First-principles data

formula & symmetry & method & result \\
\hline
SrY4Se5 & R-3m & PBEsol & volume of the conventional unit cell (hexagonal axes) 724.2 Å³; number of formula units Z 3 \\
Ba2SrFeSn2O9 & P3m1 & HSE06 & volume of the conventional unit cell 198.1 Å³; number of atoms in the cell 15 \\